Calculated properties

1. Ac₄Ti₃O₁₂ [P6₃]: r2SCAN meta-GGA volume of the unit cell (Z = 2) 502.4 Å³
2. SnGeSeTe [P4/mmm]: DFT (PBE) unit cell volume 113.5 Å³, number of atoms in the cell 4
3. stannite CuZn2InS4 [I-42m]: HSE06 hybrid DFT unit cell volume 331.8 Å³, number of formula units Z 2, volume per atom 20.74 Å³
4. Fe3Pd2 [I4/mmm]: DFT (PBEsol) cell volume V 127.4 Å³, number of atoms in the cell 10, volume per atom 12.74 Å³
5. BaAg₂SnSe₄ [P4̄2c]: DFT (PBEsol) volume of the conventional unit cell (Z = 2) 424.8 Å³
6. TeO₂ [Ima2]: rev-vdW-DF2 volume of the conventional unit cell 389.1 Å³, number of atoms in the cell 24
7. TaSbO₅ [Pm]: DFT (PBEsol) unit cell volume 96.50 Å³, number of formula units Z 1, volume per atom 13.79 Å³
8. Hf2SnC [R3m]: HSE03 unit-cell volume (hexagonal axes, Z = 3) 208.8 Å³
9. MgCdSe₂ [R3m]: DFT (PBEsol) unit cell volume (hexagonal axes) 326.4 Å³, number of formula units Z 3, volume per atom 27.20 Å³
10. Na₃P₁₁ [Pbcn]: HSE06 hybrid DFT cell volume V 1315 Å³, number of formula units Z 4, volume per atom 23.48 Å³
11. Zr₂Fe₃Al [P6₃/mmc]: r2SCAN meta-GGA volume of the conventional unit cell 183.4 Å³, number of atoms in the cell 12, volume per atom 15.28 Å³
12. Al₅Zr₁₉N₂₄ [P3m1]: r2SCAN meta-GGA volume of the unit cell (48 atoms) 565.9 Å³